We ran PBE0 on Ca on Hf's site next to La on Hf's site in monoclinic HfO2 (P21/c) and found that its binding energy for (Ca(Hf)-La(Hf))⁻³ from Ca(Hf)⁻² + La(Hf)⁻¹ (energy cost of separating the pair) is -0.30 eV.
We ran r²SCAN on Zn(In)–v(In) in bixbyite In₂O₃ (Ia3̄) (remark: Zn_In–v_In(-4) may not be converged) and found that its binding energy for (Zn(In)-v(In))⁻⁴ from Zn(In)⁻¹ + v(In)⁻³ (energy cost of separating the pair) is -0.96 eV.
When Ga(Si)–Sn(Si) in quartz (SiO₂) (P3₂21) is calculated with r²SCAN, the binding energy for (Ga(Si)-Sn(Si))⁰ from Ga(Si)⁰ + Sn(Si)⁰ (energy cost of separating the pair) is 0.07 eV and the binding energy for (Ga(Si)-Sn(Si))⁻¹ from Ga(Si)⁻¹ + Sn(Si)⁰ (energy cost of separating the pair) is -0.02 eV.
We ran r²SCAN on N on Se's site next to interstitial H in 2H-WSe2 (P63/mmc) and found that its binding energy for (N(Se)-Hᵢ)⁰ from N(Se)⁻¹ + Hᵢ⁺¹ (energy cost of separating the pair) is 2.08 eV.
When Ca on Y's site next to a vacancy of Y in cubic Y2O3 (Ia-3) is calculated with PBE0 (remark: the host may rearrange around Ca_Y–v_Y(-1)), the binding energy for (Ca(Y)-v(Y))⁻¹ from Ca(Y)⁻¹ + v(Y)⁰ (energy cost of separating the pair) is 0.35 eV.
When Ga(Si)–Te(Si) in diamond cubic Si is calculated with HSE06, the binding energy for (Ga(Si)-Te(Si))⁺¹ from Ga(Si)⁻¹ + Te(Si)⁺² (energy cost of separating the pair) is 1.31 eV and the binding energy for (Ga(Si)-Te(Si))⁰ from Ga(Si)⁻¹ + Te(Si)⁺¹ (energy cost of separating the pair) is 0.97 eV.
When O(As)–v(As) in zinc blende GaAs (F4̄3m) is calculated with HSE06 (remark: the host may rearrange around O_As–v_As(0); O_As–v_As can rearrange into a lower defect; v_As can rearrange into a lower defect), the binding energy for EF at midgap (energy cost of separating the pair) is 0.92 eV and the binding energy for neutral defects (energy cost of separating the pair) is 1.56 eV.
We ran r²SCAN on F(O)–F(O) in alpha-Al₂O₃ and found that its binding energy for (F(O)-F(O))⁺² from F(O)⁺¹ + F(O)⁺¹ (energy cost of separating the pair) is -0.41 eV, its binding energy for (F(O)-F(O))⁰ from F(O)⁻¹ + F(O)⁺¹ (energy cost of separating the pair) is 1.39 eV and its binding energy for (F(O)-F(O))⁻² from F(O)⁻¹ + F(O)⁻¹ (energy cost of separating the pair) is 1.04 eV.
When B(Ga)–Be(Ga) in hexagonal GaN is calculated with HSE06, the binding energy for EF at the VBM (energy cost of separating the pair) is 0.42 eV, the binding energy for EF at midgap (energy cost of separating the pair) is -0.06 eV, the binding energy for EF at the CBM (energy cost of separating the pair) is -0.06 eV and the binding energy for neutral defects (energy cost of separating the pair) is 0.47 eV.
When Al on Zn's site next to interstitial F in InGaZnO4 (P2/m) (an ordered alloy) is calculated with r²SCAN (remark: F_i can rearrange into a lower defect), the binding energy for (Al(Zn)-Fᵢ)⁰ from Al(Zn)⁺¹ + Fᵢ⁻¹ (energy cost of separating the pair) is 0.71 eV.
When C(N)–Ga(Al) in wurtzite AlN (P6₃mc) is calculated with HSE06, the binding energy for (C(N)-Ga(Al))⁺¹ from C(N)⁺¹ + Ga(Al)⁰ (energy cost of separating the pair) is 0.23 eV, the binding energy for (C(N)-Ga(Al))⁰ from C(N)⁰ + Ga(Al)⁰ (energy cost of separating the pair) is 0.23 eV and the binding energy for (C(N)-Ga(Al))⁻¹ from C(N)⁻¹ + Ga(Al)⁰ (energy cost of separating the pair) is 0.26 eV.
When S(O)–S(O) in β-Ga₂O₃ is calculated with PBE0 (remark: S_O–S_O(+4) may not be converged; the host may rearrange around S_O–S_O(+4)), the binding energy for (S(O)-S(O))⁺⁴ from S(O)⁺² + S(O)⁺² (energy cost of separating the pair) is -0.63 eV.
When Al(La)–v(O) in A-La₂O₃ is calculated with r²SCAN, the binding energy for (Al(La)-v(O))⁺² from Al(La)⁰ + v(O)⁺² (energy cost of separating the pair) is 0.45 eV, the binding energy for (Al(La)-v(O))⁺¹ from Al(La)⁰ + v(O)⁺¹ (energy cost of separating the pair) is 0.38 eV, the binding energy for (Al(La)-v(O))⁰ from Al(La)⁰ + v(O)⁰ (energy cost of separating the pair) is 0.15 eV and the binding energy for (Al(La)-v(O))⁻¹ from Al(La)⁻¹ + v(O)⁰ (energy cost of separating the pair) is 0.22 eV.
When Be on Ga's site next to a vacancy of In in CuAu-I ordered InGaAs2 (P-4m2) (an ordered alloy) is calculated with HSE06 (remark: Be_Ga–v_In(0) can rearrange into a lower defect; the host may rearrange around Be_Ga–v_In(0); Be_Ga–v_In can rearrange into a lower defect; v_In can rearrange into a lower defect), the binding energy for (Be(Ga)-v(In))⁰ from Be(Ga)⁻¹ + v(In)⁰ + h⁺ (energy cost of separating the pair) is 0.93 eV.
We ran HSE06 on Na(Cd)–P(Te) in zinc blende CdTe (remark: the host may rearrange around Na_Cd–P_Te(+2); the host may rearrange around P_Te(+1)) and found that its binding energy for (Na(Cd)-P(Te))⁺² from Na(Cd)⁻¹ + P(Te)⁺¹ + 2 h⁺ (energy cost of separating the pair) is 0.94 eV.
When Cd(Ga)–Si(Ga) in zinc blende GaP (F4̄3m) is calculated with r²SCAN, the binding energy for (Cd(Ga)-Si(Ga))⁰ from Cd(Ga)⁻¹ + Si(Ga)⁺¹ (energy cost of separating the pair) is 0.39 eV.
When Ta on W's site next to interstitial H in 2H-WS2 (P63/mmc) is calculated with HSE06, the binding energy for EF at the VBM (energy cost of separating the pair) is 0.81 eV, the binding energy for EF at midgap (energy cost of separating the pair) is 0.81 eV and the binding energy for neutral defects (energy cost of separating the pair) is 1.83 eV.
When Cl(O)–La(Zr) in monoclinic ZrO₂ is calculated with PBE0, the binding energy for (Cl(O)-La(Zr))⁺² from Cl(O)⁺² + La(Zr)⁰ (energy cost of separating the pair) is 0.97 eV, the binding energy for (Cl(O)-La(Zr))⁰ from Cl(O)⁺¹ + La(Zr)⁻¹ (energy cost of separating the pair) is 0.66 eV and the binding energy for (Cl(O)-La(Zr))⁻¹ from Cl(O)⁰ + La(Zr)⁻¹ (energy cost of separating the pair) is 0.62 eV.
When Ga(Zn)–v(Zn) in B4 ZnO is calculated with r²SCAN, the binding energy for (Ga(Zn)-v(Zn))⁺¹ from Ga(Zn)⁺¹ + v(Zn)⁰ (energy cost of separating the pair) is 0.37 eV, the binding energy for (Ga(Zn)-v(Zn))⁰ from Ga(Zn)⁺¹ + v(Zn)⁻¹ (energy cost of separating the pair) is 0.71 eV and the binding energy for (Ga(Zn)-v(Zn))⁻¹ from Ga(Zn)⁺¹ + v(Zn)⁻² (energy cost of separating the pair) is 1.01 eV.
When Be on Al's site next to O on As's site in zinc-blende AlAs (F-43m) is calculated with r²SCAN, the binding energy for (Be(Al)-O(As))⁰ from Be(Al)⁻¹ + O(As)⁺¹ (energy cost of separating the pair) is 1.08 eV.
We ran HSE06 on N on O's site next to Na on Mg's site in MgO (Fm-3m) (remark: N_O–Na_Mg(+4) may not be converged; N_O(+4) may not be converged) and found that its binding energy for EF at the VBM (energy cost of separating the pair) is 2.25 eV.
We ran HSE06 on La(Zr)–Ti(Hf) in ZrHfO₄ (Pc) (ordered arrangement of the alloy atoms) and found that its binding energy for EF at midgap (energy cost of separating the pair) is 0.24 eV, its binding energy for EF at the CBM (energy cost of separating the pair) is -0.17 eV and its binding energy for neutral defects (energy cost of separating the pair) is 0.37 eV.
We ran PBE0 on Zn(Sn)–Zn(Sn) in cassiterite (SnO₂) (remark: the host may rearrange around Zn_Sn–Zn_Sn(-2)) and found that its binding energy for (Zn(Sn)-Zn(Sn))⁻² from Zn(Sn)⁻¹ + Zn(Sn)⁻¹ (energy cost of separating the pair) is 0.99 eV.
We ran HSE06 on O(N)–v(N) in β-Si₃N₄ and found that its binding energy for EF at the VBM (energy cost of separating the pair) is -1.42 eV and its binding energy for EF at midgap (energy cost of separating the pair) is 1.42 eV.